Computed values

Calculations on the rhombohedral LaFe<sub>12</sub>B<sub>6</sub>(10-11) surface (R-3m, #166) (La-terminated, with 2 Fe beneath and, on the other side, terminated by 2 Fe, with Fe beneath) with DFT-r2SCAN yield an avg. surface energy γ<sub>s</sub> of 2.15 J m⁻² and a directionally averaged mean tensile surface stress f of 0.5 N/m.

With DFT-r2SCAN, we obtain for monoclinic Y<sub>2</sub>Zn<sub>2</sub>TaN<sub>5</sub> (Pm, #6) a calculated minimum direct band gap of 1.11 eV.

Calculations on amorphous 35.2ZnO·31.8SnO<sub>2</sub>·13.6In<sub>2</sub>O<sub>3</sub>·19.3SiO<sub>2</sub> with DFT-r2SCAN (remark: a learned potential made the glass) yield a dielectric constant κ (static) of 12.891.

Calculations on tetragonal MoNb<sub>6</sub>Pd (I4/mmm, #139) with DFT-HSE06 yield a C<sub>33</sub> of 288.2 GPa, a C<sub>44</sub> of 67.43 GPa, a Hill-averaged Poisson ratio of 0.348, a polycrystalline longitudinal sound velocity of 5.658 km/s, a S-wave velocity of the polycrystalline material of 2.729 km/s and a θ<sub>D</sub> from elastic constants of 354.4 K.

Calculations on the hexagonal ScMoSi(21-31) surface (P-62m, #189) with DFT-r2SCAN yield a surface energy σ of 2.10 J m⁻².

With r2SCAN+rVV10 shifted to the HSE06 gap, we obtain for monoclinic Cu<sub>2</sub>ZrS<sub>3</sub> (P2<sub>1</sub>/m, #11) a 589 nm refractive index along an indicatrix axis inclined at 31° to a of 3.06, a refractive index along the b axis at 589 nm of 3.68 and a n(589 nm) at 38° from c of 3.71.

With HSE06+SOC, we obtain for orthorhombic Ba<sub>3</sub>Sb<sub>2</sub>O (Pbam, #55) an intrinsic Seebeck coefficient at 600 K of -199 μV K⁻¹ and an intrinsic Seebeck coefficient at 900 K of -132 μV K⁻¹.

Calculations on a F-for-O substitution (FO) in monoclinic Tm<sub>4</sub>O<sub>4</sub>(BO<sub>3</sub>)Cl (P2<sub>1</sub>/c, #14) (reduced coordinates (0.08, 0.62, 0.59), position 4e) with DFT-HSE06 (remark: 4f levels left out) yield an ε(+1/0) − E<sub>v</sub> of 5.61 eV, an E<sub>c</sub> − ε(+1/0) of 0.92 eV, an ε(0/-1) − E<sub>v</sub> of 5.74 eV and an E<sub>c</sub> − ε(0/-1) of 0.79 eV.

Calculations on rhombohedral Cs<sub>2</sub>U<sub>3</sub>HfO<sub>12</sub> (R-3m, #166) with DFT-r2SCAN yield a ΔE<sub>hull</sub> of 0.0 meV/atom, a cohesion energy of 6.46 eV atom⁻¹, a mass density of 6.67 g/cm3 and a formation energy E<sub>f</sub> calculated with spin–orbit coupling (SOC) of -3.268 eV atom⁻¹.

Calculations on the monoclinic Ca<sub>2</sub>TeO<sub>5</sub>(1 0 0) surface (C2/c, #15) (Ca-terminated, with 2 O beneath, from the bulk band edges) with DFT-HSE06 yield a valence band maximum below the vacuum level of 5.17 eV.

Calculations on C36 MgNi<sub>2</sub> with DFT-r2SCAN (remark: the magnetic order is undecided) yield a max. atomic moment of 0.37 Bohr magnetons, a saturation magnetization of 0.17 T, a magnitude of the spin polarization at the Fermi level of 42 % and an energy of the lowest non-ferromagnetic order relative to the ferromagnetic state of 0.0 meV per magnetic atom.

Calculations on Hf2InB2 (Cmmm) with DFT-r2SCAN yield an interband imaginary permittivity ε″ at 3 eV of 19 and an interband imaginary permittivity ε″ at 5 eV of 9.5.